First-principles data

r²SCAN gives ZrVB2 [P4/mmm] a unit-cell volume (Z = 1) of 48.98 Å³. r²SCAN predicts that Nb8Ni2PdSb4 [I-42m] has a volume of the unit cell of 543.0 Å³ and a number of atoms in the cell of 30. r²SCAN gives Ti5Sn [Cmcm] a unit cell volume (Z = 8) of 855.4 Å³ and a volume per atom of 17.82 Å³. r2SCAN+rVV10 predicts that CdZn3Se3Te [R3m] has a conventional cell volume (hexagonal axes) of 605.8 Å³ and a number of formula units Z of 3. BEEF-vdW gives Sn2Se3S [Fmm2] a cell volume of 633.1 Å³ and a number of atoms in the cell of 24. GGA-PBEsol predicts that cotunnite (PbCl2) [Pnma] has a volume of the unit cell of 307.2 Å³ and a number of atoms in the cell of 12. vdW-DF3-opt1 gives chromium dinitride [P-6m2] a unit cell volume (3 atoms) of 23.26 Å³ and a volume per atom of 7.755 Å³. MACE-MPA-0 (machine-learned potential) gives RbLuOS [R3m] a unit-cell volume (hexagonal axes, Z = 3) of 251.9 Å³. DFT-LDA gives Al4C2Si [R3m] a unit cell volume (hexagonal axes, Z = 3) of 284.3 Å³. r²SCAN gives HfW [Pm-3m] a unit cell volume (Z = 1) of 36.58 Å³ and a volume per atom of 18.29 Å³. r²SCAN gives TiCoPtAl [Pmma] a unit cell volume (8 atoms) of 110.0 Å³. AM05 predicts that Ba2Mg3Al [R-3m] has a volume of the unit cell (hexagonal axes) of 547.3 Å³ and a number of formula units Z of 3. r²SCAN predicts that MoRu3Si4 [R3] has a unit-cell volume (hexagonal axes, Z = 3) of 319.2 Å³. HISS predicts that MgMo2Se4 [Fd-3m] (remark: not the ground state) has a cell volume (56 atoms) of 1328 Å³. CHGNet 0.3.0 (machine-learned potential) gives silver aluminum selenide [P3m1] a volume of the conventional unit cell of 88.47 Å³, a number of formula units Z of 1 and a volume per atom of 22.12 Å³. rev-vdW-DF2 predicts that TaAsCl [R3m] has a volume of the conventional unit cell (hexagonal axes) of 179.1 Å³, a number of atoms in the cell of 9 and a volume per atom of 19.90 Å³.